Calculated properties

[DFT-r2SCAN] V2NiAs3 [C2/m]: unit cell volume = 371.0 Å³, number of formula units Z = 4
[DFT-PBEsol] Mg4Hg3Se3Te4 [R3m]: unit cell volume (hexagonal axes) = 1296 Å³, number of atoms in the cell = 42